Computed values

Compound & Space group & Method & Result \\
\hline
A-site-ordered perovskite Fe$_4$Cu$_3$TmO$_{12}$ & Im-3, cubic & r2SCAN+U & vib. entropy (50 K) 28 J/(mol K); vib. entropy (100 K) 90 J/(mol K); vib. entropy (200 K) 242 J/(mol K); vib. entropy (298 K) 376 J/(mol K); vib. entropy (600 K) 676 J/(mol K); vib. entropy (1000 K) 920 J/(mol K) \\
Rb$_2$Te$_5$ & C2/m, monoclinic & r2SCAN & lowest Γ-point phonon frequency excluding acoustic modes (imaginary reported as negative) 42.82 1/cm; average linear thermal expansion coefficient at 300 K 31.61 ppm/K; Grüneisen parameter at 300 K 1.403; heat capacity C$_p$ at 300 K 179.13 J/(mol K); entropy at 298.15 K 372.05 J/(mol K) \\
Zn$_2$Au$_3$Ba & Cmcm, orthorhombic & r2SCAN & hull distance 0.0 meV/atom; cohesive energy 3.12 eV per atom; density of states at the Fermi energy 0.36 per eV per atom; bare Sommerfeld coefficient 5.04 mJ/(mol K²); calculated density 10.97 g/cm3; formation energy with SOC -0.581 eV per atom \\
Ru$_2$Y$_2$B$_2$C & C2/m, monoclinic & r2SCAN & hull distance 11 meV/atom; cohesive energy 6.41 eV per atom; density of states at the Fermi energy 0.35 per eV per atom; bare Sommerfeld coefficient 5.81 mJ/(mol K²); calculated density 6.58 g/cm3 \\
Ce2BiN & P4/nmm & r2SCAN+rVV10 & hull distance 0.0 meV/atom; cohesive energy 5.46 eV per atom; density of states at the Fermi energy 0.61 per eV per atom; bare Sommerfeld coefficient 5.72 mJ/(mol K²); calculated density 8.08 g/cm3; formation energy with SOC -1.437 eV per atom \\
BiY$_6$P$_2$Te$_3$ & C2/m, monoclinic & r2SCAN+rVV10 & hull distance 26 meV/atom; cohesive energy 5.26 eV per atom; density of states at the Fermi energy 0.28 per eV per atom; bare Sommerfeld coefficient 8.0 mJ/(mol K²); calculated density 6.04 g/cm3; formation energy with SOC -1.650 eV per atom \\
Al$_2$BaLi$_2$Ge$_2$ & R-3m, rhombohedral & r2SCAN & hull distance 0.0 meV/atom; cohesive energy 3.36 eV per atom; density of states at the Fermi energy 0.14 per eV per atom; bare Sommerfeld coefficient 2.24 mJ/(mol K²); calculated density 4.00 g/cm3 \\
Sn2AsSe4 & Cc & r2SCAN+rVV10 & hull distance 129 meV/atom; cohesive energy 3.22 eV per atom; density of states at the Fermi energy 0.12 per eV per atom; bare Sommerfeld coefficient 2.03 mJ/(mol K²); calculated density 5.48 g/cm3; formation energy with SOC -0.245 eV per atom \\
RuK$_2$CsCl$_8$ & P2/m, monoclinic & r2SCAN+rVV10 & hull distance 50 meV/atom; cohesive energy 3.19 eV per atom; density of states at the Fermi energy 0.16 per eV per atom; bare Sommerfeld coefficient 4.4 mJ/(mol K²); calculated density 3.07 g/cm3 \\
Ir$_4$B & P2$_1$/m, monoclinic & PET-MAD, harmonic, at constant volume, on a structure that the potential relaxed and DFT didn't & harmonic heat capacity at 298 K by a learned potential 109.5 J/(mol K) \\
V$_2$NbS$_6$ & P-31m, trigonal & PBEsol+DMFT & electronic specific-heat coefficient γ 34.083 mJ/(mol K²) \\
Au$_2$AgPtBa$_8$ & P2/m, monoclinic & r2SCAN & hull distance 16 meV/atom; cohesive energy 3.14 eV per atom; density of states at the Fermi energy 0.78 per eV per atom; bare Sommerfeld coefficient 22.1 mJ/(mol K²); calculated density 5.13 g/cm3; formation energy with SOC -0.489 eV per atom \\
Co$_4$Mn$_3$Ge & R-3m, rhombohedral & r2SCAN, harmonic, at constant volume & molar heat capacity at constant volume at 298 K (harmonic, r²SCAN) 180.0 J/(mol K) \\
Cs6PdSb2 & R-3m & r2SCAN+rVV10 & hull distance 55 meV/atom; cohesive energy 2.09 eV per atom; density of states at the Fermi energy 0.03 per eV per atom; bare Sommerfeld coefficient 0.72 mJ/(mol K²); calculated density 4.79 g/cm3; formation energy with SOC -0.460 eV per atom \\
Mg2AgAu5 & I4/mmm & r2SCAN & hull distance 21 meV/atom; cohesive energy 3.29 eV per atom; density of states at the Fermi energy 0.28 per eV per atom; bare Sommerfeld coefficient 5.36 mJ/(mol K²); calculated density 13.71 g/cm3; formation energy with SOC -0.370 eV per atom \\
AlCuPd$_2$ & Fm-3m, cubic & r2SCAN & hull distance 13 meV/atom; cohesive energy 4.55 eV per atom; density of states at the Fermi energy 0.39 per eV per atom; bare Sommerfeld coefficient 3.68 mJ/(mol K²); calculated density 9.28 g/cm3 \\